DFT results

Ba2MoN2 (P63/m) by r2SCAN (remark: the magnetic order is undecided) → magnetic moment per atom 0.04 μ_B/atom
KMn4As3 (P4/mmm, tetragonal) by optPBE-vdW (remark: doubtful: it relaxed to a cell whose proportions differ from the given one's by over 8%) → magnetic moment per atom 1.18 μ_B/atom
BaZnW2Te6 (Cmcm) by r2SCAN → magnetic moment per atom 0.00 μ_B/atom
Na2PuZr2S6 (C2/m, monoclinic) by r2SCAN → magnetic moment per atom 0.00 μ_B/atom